Simulation summary

With DFT (r2SCAN), we obtain for K1 Li1 S1 (P6$_3$/mmc) a cell volume V (6 atoms) of 136.4 Å³.
Calculations on MgTe (Fm-3m) with DFT (PBEsol) yield a cell volume V of 206.0 Å³, a number of atoms in the cell of 8 and a volume per atom of 25.75 Å³.
With DFT (r2SCAN), we obtain for Hf3 Mg3 Ni5 Pd1 (Cmm2) a unit cell volume of 374.4 Å³ and a number of atoms in the cell of 24.
Calculations on Hf3 Pd4 Si4 (Immm) with DFT (PBEsol) yield a conventional cell volume (22 atoms) of 343.8 Å³ and a volume per atom of 15.63 Å³.
With DFT (LDA), we obtain for B1 Cu2 Se4 Tl1 (I-4) a unit cell volume of 319.0 Å³ and a number of formula units Z of 2.
Calculations on NiAl2O4 (Imma) with hybrid DFT (HSE06) yield a conventional cell volume (Z = 4) of 259.0 Å³.
With r2SCAN+D3(BJ), we obtain for Ga1 In5 Se6 (Cm) a unit cell volume (24 atoms) of 689.3 Å³ and a volume per atom of 28.72 Å³.
With PBEsol+D3, we obtain for Al2 Au2 S3 Se1 (C2) a unit cell volume of 320.1 Å³ and a number of formula units Z of 2.
With HSE06+D3, we obtain for bismuth sulphide (R-3m) a cell volume (hexagonal axes, 15 atoms) of 371.2 Å³.
Calculations on Ag1 Sn1 Y1 (P6$_3$mc) with DFT (PBEsol) yield a unit cell volume of 137.5 Å³ and a number of formula units Z of 2.
With DFT (r2SCAN), we obtain for Cd1 Hg1 Se1 Te1 (P3m1) a volume of the conventional unit cell of 387.5 Å³, a number of formula units Z of 3 and a volume per atom of 32.30 Å³.
Calculations on Ba2 O6 Te1 Zn1 (Fm-3m) with DFT (PBEsol) yield a volume of the conventional unit cell of 533.6 Å³ and a number of formula units Z of 4.
With DFT (r2SCAN), we obtain for As1 Sc6 Se2 Te3 (C2/m) a volume of the conventional unit cell (24 atoms) of 549.8 Å³ and a volume per atom of 22.91 Å³.
Calculations on C6 Hf1 Zr5 (P6/mmm) with TM yield a unit cell volume (12 atoms) of 160.1 Å³.
Calculations on Ag1 Ca1 Rh1 (Imma) with MACE-MPA-0 (machine-learned potential) yield a volume of the conventional unit cell (Z = 4) of 240.8 Å³.
Calculations on Al1 Mo1 Ru1 (P-6m2) with r2SCAN+rVV10 yield a unit cell volume (3 atoms) of 43.48 Å³.
With r2SCAN+rVV10, we obtain for Cs2CuInBi2 (Ibam) a unit cell volume (Z = 4) of 860.2 Å³.
With PET-OMat-S (machine-learned potential), we obtain for quaternary Heusler CrFeCoGa a volume of the unit cell of 185.4 Å³ and a number of atoms in the cell of 16.
Calculations on C1 Mg1 Sn3 (Pm-3m) with DFT (r2SCAN) yield a unit cell volume (Z = 1) of 109.6 Å³ and a volume per atom of 21.93 Å³.
With MACE-MPA-0 (machine-learned potential), we obtain for ZrTiN2 (P-3m1) a volume of the unit cell of 44.81 Å³, a number of formula units Z of 1 and a volume per atom of 11.20 Å³.
With DFT (PBEsol), we obtain for Ga4 Li1 Mg1 Rh8 Zn2 (I4/mmm) a volume of the unit cell of 427.0 Å³ and a number of formula units Z of 2.
With DFT (PBE), we obtain for Co6 Ge6 Hf1 (P6/mmm) a unit cell volume (Z = 1) of 172.4 Å³ and a volume per atom of 13.26 Å³.
Calculations on BiSiTe3 (R-3) with HSE06+D3 yield a unit cell volume (hexagonal axes) of 932.1 Å³ and a number of formula units Z of 6.
With DFT (r2SCAN), we obtain for Mg1 Nb1 Zr2 (C2/m) a unit cell volume (8 atoms) of 173.9 Å³.
Calculations on As2 Au1 Ni3 Se2 (P-3m1) with DFT (r2SCAN) yield a cell volume V (Z = 1) of 129.0 Å³.
With DFT (r2SCAN), we obtain for Mn2Ga6P (P-421m) a cell volume V of 623.2 Å³, a number of atoms in the cell of 36 and a volume per atom of 17.31 Å³.
With DFT (r2SCAN), we obtain for copper germanium sulphide (Imm2) a volume of the unit cell of 219.6 Å³, a number of atoms in the cell of 12 and a volume per atom of 18.30 Å³.
With vdW-DF3-opt2, we obtain for Lu1 Ni1 (Pnma) a unit cell volume (Z = 4) of 145.9 Å³.
Calculations on PtRh (P4/mmm) with OFR2 yield a volume of the conventional unit cell of 28.67 Å³ and a number of atoms in the cell of 2.
Calculations on TiIrBe2 (Fm-3m) with DFT (r2SCAN) yield a cell volume of 181.1 Å³ and a number of atoms in the cell of 16.
With DFT (r2SCAN), we obtain for Ca4La2As3O2 (I4/mmm) a conventional cell volume of 508.6 Å³ and a number of formula units Z of 2.
Calculations on CrB-type NbB (Cmcm) with DFT (PBEsol) yield a unit cell volume of 89.69 Å³ and a number of atoms in the cell of 8.